Calculated properties

* CsCuMg2Se3 (P42/mmc): DFT-HSE06 cell volume (14 atoms) 381.6 Å³
* YAuSi (P63mc): PET-OMAD-S (machine-learned potential) cell volume (Z = 2) 120.6 Å³, volume per atom 20.09 Å³
* BeZn4SeTe4 (R3m): PET-OMAD-S+D3(BJ) (machine-learned potential) cell volume (hexagonal axes) 743.7 Å³, number of atoms in the cell 30
* Ba2Ni3 (P-3m1): DFT-PBE cell volume 141.5 Å³, number of atoms in the cell 5
* roquesite (CuInS2): DFT-r2SCAN cell volume (Z = 4) 339.2 Å³
* ordered Hf0.5Zr0.5TiSnS6 (P1): PET-OMat-S+D3(BJ) (machine-learned potential) cell volume 378.3 Å³, number of atoms in the cell 18, volume per atom 21.01 Å³
* NaLaHf2O6 (Fm-3m): r2SCAN+rVV10 cell volume 543.6 Å³, number of formula units Z 4
* Zn7S2Se2Te3 (R3m): DFT-r2SCAN cell volume (hexagonal axes, Z = 3) 1018 Å³
* Li2Cu4TiWTe8 (I-4m2): DFT-r2SCAN cell volume (32 atoms) 919.7 Å³, volume per atom 28.74 Å³
* ordered TiS0.25Se1.75 (P3m1): rVV10 cell volume 265.1 Å³, number of atoms in the cell 12
* Sr2ZrFeO6 (Fm-3m): DFT-PBE (remark: doubtful) cell volume 499.2 Å³, number of atoms in the cell 40
* LiAg2 (P2/m): DFT (LDA) cell volume 90.02 Å³, number of atoms in the cell 6, volume per atom 15.00 Å³
* In6As5Sb (Cm): DFT-PBEsol cell volume 702.2 Å³, number of atoms in the cell 24, volume per atom 29.26 Å³
* TaPbSe2 (P-6m2): revPBE cell volume 101.8 Å³, number of atoms in the cell 4
* WOs9 (P63/mmc): DFT-r2SCAN cell volume 567.6 Å³, number of atoms in the cell 40
* Sn2Zn3Se2Te3 (Imm2): PET-OMAD-S (machine-learned potential) cell volume 479.0 Å³, number of atoms in the cell 20